Computed values

ordered Hf<sub>0.5</sub>Ti<sub>1.5</sub>N (Amm2); PET-MAD-S 1.6 (machine-learned potential); cell volume V (12 atoms): 156.7 Å³; volume per atom: 13.05 Å³
Ta<sub>2</sub>Nb<sub>2</sub>Ni<sub>2</sub>Pt<sub>3</sub> (Cmmm); r²SCAN; cell volume: 270.7 Å³; number of atoms in the cell: 18; volume per atom: 15.04 Å³
CoWP (Pnma); MACE-MPA-0 (machine-learned potential); unit cell volume (Z = 4): 143.6 Å³
Sb<sub>2</sub>S<sub>7</sub> (P-1); r2SCAN+D3(BJ); unit cell volume: 473.7 Å³; number of formula units Z: 2
monoclinic hafnium(IV) oxide; PBE; unit-cell volume: 138.8 Å³; number of atoms in the cell: 12
Y<sub>2</sub>Pt<sub>2</sub>Al<sub>3</sub> (C2/m); r²SCAN; cell volume V (14 atoms): 272.4 Å³
SrMg<sub>2</sub>In (F-43m); PBEsol; conventional cell volume: 421.5 Å³; number of atoms in the cell: 16
BiBr<sub>3</sub> (bismuth(III) bromide) (P2<sub>1</sub>/c); SevenNet-0+D3(BJ) (machine-learned potential); volume of the unit cell (8 atoms): 277.5 Å³
BaCaCdPBi (Cmc21); HSE06; volume of the conventional unit cell: 616.2 Å³; number of formula units Z: 4; volume per atom: 30.81 Å³
TaRh<sub>2</sub>Al (P4/mmm); r²SCAN; cell volume V (Z = 1): 57.75 Å³; volume per atom: 14.44 Å³
Ca<sub>2</sub>CoIr<sub>3</sub>Ga<sub>4</sub> (P-4m2); r²SCAN; unit cell volume: 179.6 Å³; number of atoms in the cell: 10
YFe3AlSi (P63/mmc); PBE; volume of the conventional unit cell: 176.8 Å³; number of formula units Z: 2
In<sub>2</sub>NSb (P4/mmm); PET-MAD-S 1.6 (machine-learned potential); unit cell volume: 85.05 Å³; number of formula units Z: 1
Co3CuAl4 (P4/mmm); PBEsol; unit cell volume (Z = 1): 93.18 Å³
MgCd<sub>2</sub>S<sub>3</sub> (Cm); PET-MAD-S 1.6 (machine-learned potential); unit cell volume: 292.8 Å³; number of formula units Z: 2; volume per atom: 24.40 Å³
LaBi(BO<sub>3</sub>)<sub>2</sub> (P1); r²SCAN; volume of the unit cell: 130.3 Å³; number of atoms in the cell: 10
Ti<sub>4</sub>WIn<sub>3</sub> (P4/mmm); MACE-MPA-0 (machine-learned potential); volume of the unit cell (8 atoms): 148.8 Å³; volume per atom: 18.60 Å³
Nb<sub>2</sub>Mn<sub>3</sub>Sn (R-3m); r2SCAN+rVV10; unit-cell volume (hexagonal axes, 18 atoms): 279.6 Å³
ordered Ba<sub>0.5</sub>Sr<sub>0.25</sub>Ca<sub>0.25</sub>Te (P2/m); PBEsol; cell volume V: 302.2 Å³; number of atoms in the cell: 8
Sr<sub>2</sub>RuTiO<sub>6</sub> (I4/m); PBEsol; unit cell volume (Z = 2): 237.0 Å³
Sr<sub>4</sub>GaSn<sub>3</sub> (Pmm2); r²SCAN; unit cell volume (Z = 1): 272.1 Å³
PtThSe<sub>2</sub> (P3m1); rev-vdW-DF2; volume of the conventional unit cell (Z = 1): 102.1 Å³; volume per atom: 25.53 Å³
LiNH<sub>2</sub> (lithamide) (Fddd); HSE06; cell volume V: 517.8 Å³; number of formula units Z: 16
Mn<sub>9</sub>Fe<sub>4</sub>O<sub>24</sub> (Cm); r2SCAN+U; unit-cell volume: 821.4 Å³; number of formula units Z: 2